First-principles data

| crystal | space group | system | functional | remark | result |
|---|---|---|---|---|---|
| CaMg4NbO6 | C2/m | - | SevenNet-0 (machine-learned potential) | - | modulus of rigidity (Hill average) 54.74 GPa; VRH Young's modulus 146.0 GPa; highest phonon frequency at q = 0 for the cell used in the calculation 522.0 1/cm; Mg5NbO6–Ca5NbO6 mixing energy (C2/m endmembers as reference) 18.04 meV atom⁻¹; VRH Poisson's ratio 0.334; vL (polycrystal) 7.265 km/s |
| PdO2 | P42/mnm | - | HSE06 | - | net magnetic moment μ 0.00 μB/atom |
| tetragonal PtSi3Sr | I4mm, no. 107 | - | PBEsol | - | calculated VBM–CBM gap 0.00 eV |
| Hf2Ni6Ga | P-3m1 | - | r²SCAN | - | Hf 5d electron count per atom (filled states) 3.1; occupied Hf 5d band centre relative to EF -2.90 eV; Ni 3d electron count per atom (filled states) 8.8; occupied Ni 3d band centre relative to EF -2.17 eV; Ga 4s electron count per atom (filled states) 1.2; occupied Ga 4s band centre relative to EF -7.87 eV |
| hexagonal In3Mn2Zr3 | P-62m, no. 189 | - | r²SCAN | - | elastic shear modulus 52.1 GPa; Young's modulus (Y) 131 GPa; Poisson ratio (ν) 0.26; density ρ 7.42 g/cm³; K 91.8 GPa; universal anisotropy 0.49 |
| α-quartz O2Si | - | complex of a K interstitial and Al on the Si site | PBE0 | the host may rearrange around Al_Si–K_i(-2); some electrons of Al_Si–K_i(-2) may be the host's own | (2-/0) transition level above the valence band 7.61 eV |
| triclinic PtSe3Sn | P1, no. 1 | ordered variant in P1 | optPBE-vdW | doubtful: it includes the strain energy of another functional's geometry | configurational energy (C2/m ordering taken as zero) 107.9 meV atom⁻¹ |
| La4PdPS2 | P2/m | - | PET-OMAD-S (machine-learned potential) | - | average volume per atom 25.8 Å^3/atom |